First-principles data

Task: estimate the r2SCAN+U result for CaCr2O(PO4)2 [Pnma].
Answer: depth of the other spin channel's band edge below the valence band maximum 1.55 eV and energy separation between the spin-up and spin-down conduction band minima 0.84 eV